- MgRh2CuB (P4/mmm): r2SCAN meta-GGA zz component of the Mg electric-field-gradient tensor in its principal axis system -0.88 ×10²¹ V/m², quadrupole asymmetry parameter for magnesium 0.00, absolute value of the nuclear quadrupole coupling constant of magnesium 4.22 MHz, Mg NQR frequency ν_NQR (highest line) 1.27 MHz, zz component of the Rh electric-field-gradient tensor in its principal axis system 7.35 ×10²¹ V/m², quadrupole asymmetry parameter for rhodium 0.21
- Zn₃Sr (Pmmn): r2SCAN meta-GGA unscreened free-carrier plasma energy ħω_p 5.41 eV, lowest bare plasma energy over all polarisations 2.61 eV, lowest plasmon frequency 10.19 eV, −ε′/ε″ (633 nm) 0.82, opaque-surface solar absorptance α_sol 31 %, fraction of daylight transmitted by a 10-nm-thick film 38 %
- In₂ZnNb (P4/mmm): HSE06 hybrid DFT lowest zone-center optical phonon frequency (negative if imaginary) 110.2 cm⁻¹
- InMgCuTe₃ (Cm), hydrogen in an interstitial position: HSE06 hybrid DFT charge-state transition level (+/-) referenced to the VBM 0.67 eV, charge-state transition level (+/-) under the CBM 0.75 eV
- K3Tl3ZnF8 (R-3m): r2SCAN meta-GGA number of electrons in occupied 3d states per Zn atom 10, Zn 3d-band center vs. VBM (occupied states) -3.19 eV, number of electrons in occupied 2p states per F atom 5.7, F 2p-band center vs. VBM (occupied states) -2.24 eV
- inverse Heusler Fe2CoSi (F-43m), +3% biaxial strain in the (001) plane, other dimensions held: HSE12s (remark: doubtful: the run may have ended in a false, metastable or unconverged electronic or spin state) density of electronic states g(E) within roughly 0.2 eV on either side of the Fermi level 0.413 states/eV per atom, spin polarisation in the vicinity of the Fermi level -53.73 %, largest atomic spin magnetic moment 3.237 μB
- Pnma Ni2Si(101) on R-3m Sb2Te3(0001): r²SCAN+rVV10 (remark: this method failed a lab check: work of separation) work of separation (WoS) 1.14 J/m²
- WBi₂O₆ (C2/m), mobile electrons: r²SCAN+SOC S at carrier concentration 1e+18 cm⁻³ and T = 300 K -690 μV K⁻¹, S at carrier concentration 1e+19 cm⁻³ and T = 300 K -491 μV K⁻¹, S at carrier concentration 1e+20 cm⁻³ and T = 300 K -292 μV K⁻¹, S at carrier concentration 1e+21 cm⁻³ and T = 300 K -92 μV K⁻¹
- IrRhLa₆ (P-31c): r2SCAN meta-GGA Fermi-level DOS including spin-orbit effects 1.16 per eV per atom, E_coh with spin-orbit coupling 4.78 eV/atom
- Cd₂MgO₃ (Cc), at T = 300 K: r2SCAN meta-GGA phonon frequency below which 50% of the heat is carried for a grain size of 100 nm 55 cm⁻¹, phonon frequency below which 90% of the heat is carried for a grain size of 100 nm 139 cm⁻¹
- C in place of Si at the interface of TiSi(001) on Si(111), 1.95×10¹⁴ per cm²: r2SCAN meta-GGA (remark: another sort of site lies lower; the contact is strongly strained; a lone dopant may differ; an idealized interface; this method failed its lab check) energy on the substitutional site in the interior of Si relative to the main interface site 1.07 eV, E(Si site, 6th atomic layer of Si) − E(main interface site) 1.03 eV, energy at the substitutional site in the third Si atomic layer relative to the main interface site 0.94 eV, energy on the substitutional site in the first atomic layer of Si relative to the main interface site 1.31 eV, interstitial site energy at the interface, referenced to the main interface site 0.05 eV, E(Si site, 1st atomic layer of TiSi) − E(main interface site) 0.00 eV
- Ga₉Ru₅Y₂ (I4/mmm): r2SCAN meta-GGA (remark: metallic, and in good metals electrons carry most of the heat) B/G 1.77, longitudinal elastic wave velocity (v_l) 5.55 km/s, v_t 3.15 km/s, average sound velocity 3.50 km/s, Debye temp. 416 K, amorphous limit of the lattice thermal conductivity 1.0 W/(m K)